Calculated properties

Calculations on indium-site zirconium in wurtzite indium phosphide (#186) with DD-RSH-CAM (remark: further charges may be stable) yield a (+1/0) defect level above the top of the valence band of 1.44 eV and a (+1/0) defect level below the bottom of the conduction band of 0.10 eV.
With HSE06 hybrid DFT, we obtain for the hydrogen interstitial in scandium oxysulfide (Sc2O2S) (#194) a (+1/−1) defect level above the top of the valence band of 1.85 eV and a (+1/−1) defect level below the bottom of the conduction band of 1.33 eV.
With HSE06 hybrid DFT, we obtain for oxygen-site fluorine in Bi12SnO20 (#197) (Wyckoff 8c, x = 0.39, y = 0.39, z = 0.39) a (+1/−1) defect level above the top of the valence band of 2.71 eV and a (+1/−1) defect level below the bottom of the conduction band of 0.80 eV.
With HSE06 hybrid DFT, we obtain for nitrogen on the boron site in boron nitride (BN) (#216) a (−1/−2) defect level above the top of the valence band of 5.48 eV and a (−1/−2) defect level below the bottom of the conduction band of 0.32 eV.
With HSE06 hybrid DFT, we obtain for a silicon interstitial in YSi3N5 (#19) a (0/−2) defect level above the top of the valence band of 4.14 eV and a (0/−2) defect level below the bottom of the conduction band of 1.00 eV.
Calculations on As on S's site in AgPS (Pnma) with HSE06 hybrid DFT yield a (+1/0) defect level above the top of the valence band of 0.10 eV, a (+1/0) defect level below the bottom of the conduction band of 0.79 eV, a (0/−1) defect level above the top of the valence band of 0.74 eV and a (0/−1) defect level below the bottom of the conduction band of 0.15 eV.
With DD-RSH-CAM, we obtain for N on Se's site in SrCaTeSe (R3m) (remark: further charges may be stable) a (+1/0) defect level above the top of the valence band of 0.22 eV, a (+1/0) defect level below the bottom of the conduction band of 2.69 eV, a (0/−1) defect level above the top of the valence band of 1.15 eV and a (0/−1) defect level below the bottom of the conduction band of 1.75 eV.
With HSE06 hybrid DFT, we obtain for oxygen-site fluorine in Ge(SeO3)2 (#205) a (+1/0) defect level above the top of the valence band of 2.76 eV, a (+1/0) defect level below the bottom of the conduction band of 2.33 eV, a (0/−1) defect level above the top of the valence band of 4.13 eV and a (0/−1) defect level below the bottom of the conduction band of 0.96 eV.
Calculations on a nitrogen interstitial in MgZrN2 (#141) with r2SCAN with HSE06 band edges (remark: further charges may be stable) yield a (0/−1) defect level above the top of the valence band of 1.23 eV and a (0/−1) defect level below the bottom of the conduction band of 0.36 eV.
With r2SCAN meta-GGA, we obtain for oxygen-site fluorine in sinoite (disilicon dinitride oxide) a (+1/−1) defect level above the top of the valence band of 3.17 eV.
Calculations on selenium-site fluorine in kesterite Ag2ZnSiSe4 with HSE06 hybrid DFT yield a (+1/0) defect level above the top of the valence band of 1.95 eV and a (+1/0) defect level below the bottom of the conduction band of 0.02 eV.
With r2SCAN meta-GGA, we obtain for a defect pair of gallium-site cadmium and nitrogen-site carbon in gallium nitride (GaN) (remark: C_N–Cd_Ga(+4) may not be converged) a (+4/+2) defect level above the top of the valence band of 0.26 eV.
Calculations on an aluminum-site vacancy in Sr6Sc2Al4O15 (#5) (Wyckoff 4c, x = 0.19, y = 0.04, z = 0.76) with r2SCAN with HSE06 band edges (remark: further charges may be stable) yield a (+3/+2) defect level above the top of the valence band of 1.04 eV, a (+3/+2) defect level below the bottom of the conduction band of 4.73 eV, a (+2/+1) defect level above the top of the valence band of 1.17 eV, a (+2/+1) defect level below the bottom of the conduction band of 4.61 eV, a (+1/0) defect level above the top of the valence band of 1.71 eV and a (+1/0) defect level below the bottom of the conduction band of 4.07 eV.
Calculations on selenium-site bromine in ScPSe3S (#2) (atomic position 2i: 0.41, 0.26, 0.37) with r2SCAN+rVV10 with HSE06 band edges yield a (+1/0) defect level above the top of the valence band of 1.21 eV, a (+1/0) defect level below the bottom of the conduction band of 0.79 eV, a (0/−1) defect level above the top of the valence band of 1.38 eV and a (0/−1) defect level below the bottom of the conduction band of 0.62 eV.
With r2SCAN with HSE06 band edges, we obtain for tungsten on the nitrogen site in YWN3 (#11) (Wyck. 2e, frac. coords [0.07, 0.25, 0.65]) (remark: further charges may be stable) a (+2/+1) defect level above the top of the valence band of 1.79 eV, a (+2/+1) defect level below the bottom of the conduction band of 0.60 eV, a (+1/0) defect level above the top of the valence band of 2.36 eV and a (+1/0) defect level below the bottom of the conduction band of 0.02 eV.
Calculations on a defect pair of beryllium-site lithium and oxygen-site fluorine in bromellite (beryllium oxide) with r2SCAN meta-GGA yield a (+1/0) defect level above the top of the valence band of -0.20 eV and a (0/−2) defect level above the top of the valence band of 7.81 eV.
Calculations on sulfur-site nitrogen in calcium indium sulfide (CaIn2S4) (#66) (Wyckoff 8l, x/a = 0.21, y/b = 0.93, z/c = 0) with r2SCAN with HSE06 band edges (remark: further charges may be stable) yield a (+2/+1) defect level above the top of the valence band of 0.70 eV, a (+2/+1) defect level below the bottom of the conduction band of 2.41 eV, a (+1/−1) defect level above the top of the valence band of 1.26 eV and a (+1/−1) defect level below the bottom of the conduction band of 1.85 eV.
Calculations on O vacancy in LaTa3O9 (C2/m) (site 4i at 0.32 0 0.0) with DD-RSH-CAM (remark: further charges may be stable) yield a (+2/+1) defect level above the top of the valence band of 4.93 eV, a (+2/+1) defect level below the bottom of the conduction band of 0.00 eV, a (+1/0) defect level above the top of the valence band of 4.93 eV and a (+1/0) defect level below the bottom of the conduction band of 0.00 eV.
With HSE06 hybrid DFT, we obtain for a sulfur-site vacancy in SrLuCuS3 (#63) (8f site, fractional coordinates 0, 0.37, 0.56) (remark: further charges may be stable) a (+2/+1) defect level above the top of the valence band of 1.09 eV, a (+2/+1) defect level below the bottom of the conduction band of 1.18 eV, a (+1/0) defect level above the top of the valence band of 1.40 eV and a (+1/0) defect level below the bottom of the conduction band of 0.87 eV.
Calculations on the hydrogen interstitial in Zn4Te3Se (#215) with HSE06 hybrid DFT yield a (+1/−1) defect level above the top of the valence band of 1.30 eV and a (+1/−1) defect level below the bottom of the conduction band of 0.79 eV.
With r2SCAN with HSE06 band edges, we obtain for yttrium-site magnesium in YSc3O6 (#11) a (0/−1) defect level above the top of the valence band of 0.75 eV and a (0/−1) defect level below the bottom of the conduction band of 3.52 eV.
Calculations on Ge on Al's site next to a vacancy of O in α-Al2O3 (R-3c) with PBE0 (remark: Ge_Al–v_O can rearrange into a lower defect) yield a (+3/+1) defect level above the top of the valence band of 2.71 eV, a (+1/0) defect level above the top of the valence band of 6.09 eV, a (0/−1) defect level above the top of the valence band of 6.38 eV and a (−1/−2) defect level above the top of the valence band of 7.05 eV.
Calculations on a fluorine-site vacancy in cubic KY3F10 (48h site at (0, 0.17, 0.17)) with DD-RSH-CAM (remark: further charges may be stable) yield a (+1/0) defect level above the top of the valence band of 10.30 eV, a (+1/0) defect level below the bottom of the conduction band of 2.56 eV, a (0/−1) defect level above the top of the valence band of 11.04 eV and a (0/−1) defect level below the bottom of the conduction band of 1.82 eV.
With HSE06 hybrid DFT, we obtain for sulfur-site nitrogen in CuSbS3 (#148) a (0/−1) defect level above the top of the valence band of 0.26 eV and a (0/−1) defect level below the bottom of the conduction band of 0.61 eV.
Calculations on a sulfur-site vacancy in MgGa2Se2S2 (#166) with r2SCAN+rVV10 with HSE06 band edges (remark: further charges may be stable) yield a (+2/+1) defect level above the top of the valence band of 0.81 eV, a (+2/+1) defect level below the bottom of the conduction band of 1.57 eV, a (+1/0) defect level above the top of the valence band of 0.85 eV and a (+1/0) defect level below the bottom of the conduction band of 1.53 eV.
With HSE06 hybrid DFT, we obtain for boron on the silicon site in LaSiBO5 stillwellite (#144) a (+1/0) defect level above the top of the valence band of 1.27 eV, a (+1/0) defect level below the bottom of the conduction band of 5.91 eV, a (0/−1) defect level above the top of the valence band of 1.47 eV and a (0/−1) defect level below the bottom of the conduction band of 5.70 eV.
With r2SCAN with HSE06 band edges, we obtain for zirconium-site niobium in cubic zirconium oxysulfide a (0/−1) defect level above the top of the valence band of 2.60 eV and a (0/−1) defect level below the bottom of the conduction band of 0.94 eV.
With HSE06 hybrid DFT, we obtain for Fe on Te's site in gamma-TeO2 (P212121) a (+1/0) defect level above the top of the valence band of 0.34 eV, a (+1/0) defect level below the bottom of the conduction band of 3.91 eV, a (0/−1) defect level above the top of the valence band of 0.57 eV, a (0/−1) defect level below the bottom of the conduction band of 3.67 eV, a (−1/−2) defect level above the top of the valence band of 2.77 eV and a (−1/−2) defect level below the bottom of the conduction band of 1.48 eV.
Calculations on interstitial O in Al11O15N (P1) with r2SCAN with HSE06 band edges yield a (−1/−2) defect level above the top of the valence band of 4.14 eV and a (−1/−2) defect level below the bottom of the conduction band of 1.81 eV.
With r2SCAN+rVV10 with HSE06 band edges, we obtain for a sulfur-site vacancy in 3R-tungsten disulfide (Wyckoff position 3a (0, 0, 0.42)) a (0/−1) defect level above the top of the valence band of 1.06 eV and a (0/−1) defect level below the bottom of the conduction band of 0.55 eV.
Calculations on a defect pair of silicon-site phosphorus and silicon-site phosphorus in zircon-type hafnium silicate with PBE0 (remark: some electrons of P_Si–P_Si(-4) may be the host's own; P_Si–P_Si(-4) may not be converged) yield a (−2/−4) defect level above the top of the valence band of 6.86 eV.
With HSE06 hybrid DFT, we obtain for germanium-site aluminum in Be2GeSiP4 (#82) a (0/−1) defect level above the top of the valence band of 0.06 eV and a (0/−1) defect level below the bottom of the conduction band of 1.52 eV.